Computed values

amorphous Ga0.7Tb0.3O1.5 on 4H-SiC by r2SCAN with hybrid band edges (remark: a learned potential made the glass; 4f levels left out) → valence band lineup (4H-SiC measured from Ga0.7Tb0.3O1.5) 2.436 eV
largely disordered IrZr/a-ZrO2 gate stack, with 7 interfacial O atoms per nm² by r2SCAN with HSE06 band edges (remark: a learned potential made the glass; doubtful) → hole injection barrier 3.939 eV
crystalline Zr3AlC4/a-Al2O3 gate stack, with 4.5 interfacial O atoms per nm² by r2SCAN with HSE06 band edges (remark: a learned potential made the glass; doubtful) → hole injection barrier 4.626 eV
crystalline Ti3HfN4/a-ZrO2 gate stack, with 4.5 interfacial O atoms per nm² by r2SCAN with HSE06 band edges (remark: a learned potential made the glass; doubtful) → hole injection barrier 3.391 eV